Computed values

Al₄V₂Zr (space group I4/mmm) was studied in DFT-r2SCAN, where its Fermi-level density of states equals 0.26 per eV per atom.